Calculated properties

DFT-HSE06 predicts that TaNb2WTe8 in Imm2 has a theoretical smallest direct gap of 0.36 eV. DFT-r2SCAN gives Ba7BrClF12 in P-6 a theoretical smallest direct gap of 6.23 eV. DFT-HSE06 gives Nb2O23Rb4Si8 in P-1 a theoretical smallest direct gap of 5.73 eV and a theoretical band-gap energy (incl. SOC) of 5.72 eV. DFT-HSE06 predicts that Br2CdFIn in P21/m has a theoretical smallest direct gap of 3.47 eV and a theoretical band-gap energy (incl. SOC) of 3.13 eV. DFT-HSE06 gives C16H12N8Zn in C2/c a theoretical smallest direct gap of 4.85 eV and a theoretical band-gap energy (incl. SOC) of 4.85 eV. DFT-HSE06 predicts that ordered K0.5Li0.5ZnBr3 in C2/c has a theoretical smallest direct gap of 4.67 eV, a theoretical band-gap energy (incl. SOC) of 4.55 eV and a theoretical spin-orbit-corrected direct band-gap energy of 4.55 eV. DFT-HSE06 predicts that Al2PSe in P-3m1 has a theoretical smallest direct gap of 2.20 eV. DFT-r2SCAN gives BeGaInSe4 in I-4 a theoretical smallest direct gap of 2.02 eV. r2SCANh predicts that Cu3Po4Ta in P-43m has a theoretical smallest direct gap of 2.09 eV, a theoretical band-gap energy (incl. SOC) of 1.24 eV, a density of 8.81 g/cm3 and an E_compound − E_competing phases of -67 meV per atom. DFT-HSE06 predicts that FeO9P3 in P212121 has a theoretical smallest direct gap of 4.42 eV. rev-vdW-DF2 gives β-ITe in C2/m a theoretical smallest direct gap of 0.81 eV. In the lab, ITe (α, P-1) shows an optical gap of 1.32 eV (optical). HSEsol gives CdZnSiAs2S in Cmc21 a theoretical smallest direct gap of 0.83 eV, a theoretical band-gap energy (incl. SOC) of 0.82 eV, a density of 4.87 g/cm3 and an E_compound − E_competing phases of 49 meV per atom. r2SCAN+rVV10 gives Br6CeNaRb in P-31c a theoretical smallest direct gap of 1.52 eV. DFT-HSE06 predicts that HfOS in P213 has a theoretical smallest direct gap of 4.78 eV, a density of 8.22 g/cm3 and an E_compound − E_competing phases of 2 meV per atom. DFT-HSE06 predicts that BaMnS2 in P4/nmm has a theoretical smallest direct gap of 2.06 eV. DFT-HSE06 gives CeKTe3Zn in Cmcm a theoretical smallest direct gap of 2.31 eV. DFT-HSE06 gives AgCaF6Fe in P42nm a theoretical smallest direct gap of 3.45 eV. DFT-HSE06 predicts that Na2LiBiMg2O6 in C2/m has a theoretical smallest direct gap of 3.84 eV, a theoretical band-gap energy (incl. SOC) of 3.68 eV and a theoretical spin-orbit-corrected direct band-gap energy of 3.85 eV. r2SCAN+rVV10 predicts that ordered Na0.5Li1.5PaTe3 in C2/m has a theoretical smallest direct gap of 0.65 eV and a theoretical band-gap energy (incl. SOC) of 0.47 eV. DFT-r2SCAN gives KNaNdO5Ta in P4/nmm (remark: 4f levels left out) a theoretical smallest direct gap of 3.94 eV, a theoretical band-gap energy (incl. SOC) of 3.93 eV and a theoretical spin-orbit-corrected direct band-gap energy of 3.93 eV. DFT-HSE06 gives Cd2MgSe3 in Imm2 a theoretical smallest direct gap of 2.16 eV and a theoretical band-gap energy (incl. SOC) of 2.06 eV. DFT-HSE06 predicts that Ga4In10Se21 in P31c has a theoretical smallest direct gap of 1.37 eV. QSGW gives 1T-PtS2 in P-3m1 (on the r2SCAN+rVV10 structure) a theoretical smallest direct gap of 1.58 eV. BEEF-vdW predicts that B9BaLiO15 in R-3c has a theoretical smallest direct gap of 5.55 eV.